First-principles data

r2SCAN run on ScB2 in contact with GaAs(001) finished: areal energy density of the interface = 0.70 J/m²
r2SCAN run on LaIr5 in contact with GaAs(001) finished: areal energy density of the interface = -0.29 J/m²
r2SCAN run on HfSi2 in contact with Si(001), with interfacial Ir finished: areal energy density of the interface = 0.60 J/m²
r2SCAN run on ScSi in contact with Si(111), with interfacial Mo finished: areal energy density of the interface = 0.94 J/m²